Simulation summary

DFT (r2SCAN) run on Nb₄SiC₃ MAX phase finished: 4d-projected electron count per Nb site in the occupied bands = 4.0, 3p-projected electron count per Si site in the occupied bands = 2.7, Si 3p-band center vs. EF (occupied states) = -3.54 eV, 2p-projected electron count per C site in the occupied bands = 3.2, C 2p-band center vs. EF (occupied states) = -4.67 eV